Calculated properties

Calculations on hexagonal MgGeN2 (magnesium germanium nitride) (space group P63/mmc, no. 194) (keeping the FeGeN2 lattice) with PET-OMat-S (machine-learned potential) (remark: without LO-TO splitting) yield a highest phonon wavenumber at q = 0 (without LO–TO splitting) of 960 1/cm.
Calculations on tetragonal Rh3Ga2Al (space group P4/mmm, no. 123) with PBEsol (remark: without LO-TO splitting) yield a highest phonon wavenumber at q = 0 (without LO–TO splitting) of 350 1/cm.